First-principles data

| crystal | symmetry | case | method | remark | thermoelectric power (TEP) at 600 K with doping of 1e+18 per cubic centimetre [μV K⁻¹] | thermoelectric power (TEP) at 600 K with doping of 1e+19 per cubic centimetre [μV K⁻¹] | thermoelectric power (TEP) at 600 K with doping of 1e+20 per cubic centimetre [μV K⁻¹] | thermoelectric power (TEP) at 600 K with doping of 1e+21 per cubic centimetre [μV K⁻¹] |
|---|---|---|---|---|---|---|---|---|
| CuNb3O8 | P21/c | holes | r2SCAN+SOC | The undoped crystal's own electrons and holes change the coefficient by 10 μV/K or more up to 10¹⁹ per cm³ at 600 K and up to 10²⁰ at 900 K, and the second set's often at heavier doping and lower temperature too. Those values, of which some even have their sign reversed, hang on the gap, and on giving electrons and holes the same relaxation time. r2SCAN usually makes a gap too narrow. HSE06 gives these bands a gap of 1.76 eV; The holes are so heavy that they may hop rather than move in bands, which the calculation assumes | 324 | 584 | 396 | 196 |